Computed values

r2SCAN run on Ba2Au3Al4Ge (barium gold aluminum germanide) [P-4m2, #115] finished: spectral reflectance R(λ) at 450 nm = 51 %, spectral reflectance R(λ) at 550 nm = 59 %, spectral reflectance R(λ) at 633 nm = 57 %, spectral reflectance R(λ) at 650 nm = 58 %
r2SCAN run on BaMgO2 (barium magnesium oxide) [P4/mmm, #123] finished: magnetization M = 0.00 Bohr magnetons per atom
r2SCAN shifted to the HSE06 gap run on Mn3Si2Se6 [P-31c, #163] finished: calculated optical absorption onset relative to E_g = 0.44 eV, optical absorption edge at 10 μm⁻¹ (direct transitions only) = 3.08 eV, direct optical absorption coefficient α at λ = 589 nm = 0.00 per μm, limiting efficiency of a 0.5-micrometre-thick solar cell based on the direct absorption spectrum = 8.6 %
HSE06 + spin-orbit coupling run on MgCdSe2 (magnesium cadmium selenide) [P-4m2, #115], conduction-band electrons finished: Seebeck coefficient at 300 K and a carrier concentration of 1e+18 cm⁻³ = -268 μV K⁻¹, Seebeck coefficient at 300 K and a carrier concentration of 1e+19 cm⁻³ = -103 μV K⁻¹, Seebeck coefficient at 300 K and a carrier concentration of 1e+20 cm⁻³ = -27 μV K⁻¹
HSE06 + spin-orbit coupling run on InGaS2 (indium gallium sulfide) [I4/mcm, #140] finished: undoped conductivity σ along lattice vector a divided by scattering time τ at 300 K = 0.61 ×10¹⁸ per Ω m s, undoped conductivity σ along lattice vector a divided by scattering time τ at 600 K = 1.7 ×10¹⁸ per Ω m s, undoped conductivity σ along lattice vector a divided by scattering time τ at 900 K = 3.1 ×10¹⁸ per Ω m s, σ_c/τ (undoped, 300 K) = 2.9 ×10¹⁸ per Ω m s, σ_c/τ (undoped, 600 K) = 8.8 ×10¹⁸ per Ω m s, σ_c/τ (undoped, 900 K) = 17 ×10¹⁸ per Ω m s
HSE06 run on Fe3Pt12Cu [P4/mmm] (remark: not the ground state) finished: average volume per atom = 14.6 Å³ per atom
r2SCAN run on Ba2AgBiO6 [Fm-3m] finished: mean ε2 over 800–2500 nm (interband only, no Drude term) = 15
r2SCAN run on NpCo2Si2 (neptunium cobalt silicide) [I4/mmm, #139] finished: Co–Si nearest-neighbor distance = 2.27 Å, Np–Si nearest-neighbor distance = 3.02 Å
r2SCAN+rVV10 run on amorphous In66Ga19Sn15 oxide (remark: a learned potential made the glass) finished: mass density = 6.527 g/cm³, modulus of elasticity in tension = 107 GPa, average coordination number of the cations = 5.46, average bond distance = 2.100 Å, energy of formation from the elements = -1.82 eV per atom
r2SCAN run on alpha-AuTi, 300 K (remark: metallic, and in good metals electrons carry most of the heat; the lattice part leaves out scattering by electrons, so may be too high) finished: carrier thermal conductivity at 300 K according to the Wiedemann–Franz law = 46 W/mK, single-grain lattice thermal conductivity κ_l (a axis, 100 nm grain) = 7.4 W/mK, grain-interior phonon thermal conductivity parallel to b at 100 nm grain size = 7.4 W/mK, c-axis κ_ph within one 100 nm crystallite = 4.8 W/mK
r2SCAN+rVV10 run on Ba2CaIn2As4 (barium calcium indium arsenide) [C2/m, #12], 600 K finished: median free path ℓ of the phonons that carry heat = 12 nm, median phonon group velocity (heat-carrying modes) = 1.9 km/s, median phonon scattering time for heat-carrying modes = 5.4 ps
HSE06 run on CuMnFeO4 (copper manganese iron oxide) [P4122, #91] finished: calculated band gap = 0.72 eV
SevenNet-0 (machine-learned potential) run on BaTa4C6 (barium tantalum carbide) [P4/mmm, #123] finished: lowest zone-center optical phonon frequency (negative if imaginary) = 54.43 cm-1
r2SCAN + spin-orbit coupling run on AgScMo2O8 (silver scandium molybdenum oxide) [P-3m1, #164], conduction-band electrons finished: Seebeck coefficient at 900 K and a carrier concentration of 1e+18 cm⁻³ = -820 μV K⁻¹, Seebeck coefficient at 900 K and a carrier concentration of 1e+19 cm⁻³ = -621 μV K⁻¹, Seebeck coefficient at 900 K and a carrier concentration of 1e+20 cm⁻³ = -423 μV K⁻¹, Seebeck coefficient at 900 K and a carrier concentration of 1e+21 cm⁻³ = -225 μV K⁻¹
r2SCAN run on Ca2GaAl2 [C2/m] finished: 3d-projected local density of states at the Fermi level per eV per calcium atom = 0.31, 4s-projected local density of states at the Fermi level per eV per gallium atom = 0.019, 4p-projected local density of states at the Fermi level per eV per gallium atom = 0.22, 3p-projected local density of states at the Fermi level per eV per aluminum atom = 0.41
r2SCAN run on Ir2Al9 intermetallic [P21/c, #14], V(Ir)^{0} center, Ir-rich limit finished: defect formation energy (no ionic relaxation) = 4.57 eV, total magnetic moment change ΔM = 0.0 Bohr magnetons
r2SCAN run on ThP2 [Pnma] finished: EFG tensor eigenvalue V_zz for Th = 4.64 ×10²¹ V/m², electric field gradient asymmetry η at the thorium nucleus = 0.55, size of the Th NMR quadrupolar coupling C_Q = 349 MHz, max. NQR freq. (Th) = 99.4 MHz
r2SCAN run on HfRh2P2 (hafnium rhodium phosphide) [P-3m1, #164] finished: EFG tensor eigenvalue V_zz for P = 0.04 ×10²¹ V/m²
r2SCAN run on Sr2Ag2TeSeF2 [P4mm] finished: hole effective mass m_h* in the (001) plane = 0.49 m₀
r2SCAN run on HfTeO5 [C2/c, #15] finished: elastic tensor component C46 = -19.9 GPa
r2SCAN run on WCr5 intermetallic [Cmmm, #65] finished: magnetic moment at the W site = -0.75 Bohr magnetons
r2SCAN run on Sr2Zn3Al4Si (strontium zinc aluminum silicide) [P-4m2, #115] finished: ρλ along the worst axis = 33.0 ×10⁻¹⁶ Ω m²
r2SCAN run on Ba6Ga5O [R-3c] finished: square root of the per-axis mean-square displacement (MSD) of Ba at 0 K = 0.043 Å, square root of the per-axis mean-square displacement (MSD) of Ga at 0 K = 0.050 Å, square root of the per-axis mean-square displacement (MSD) of O at 0 K = 0.073 Å
r2SCAN + spin-orbit coupling run on SnZn2SiN4 [I-4, #82], conduction-band electrons finished: (PF/τ)_max (300 K) = 1.9 ×10¹⁰ W/(m K² s), (PF/τ)_max (600 K) = 5.1 ×10¹⁰ W/(m K² s), (PF/τ)_max (900 K) = 9.2 ×10¹⁰ W/(m K² s)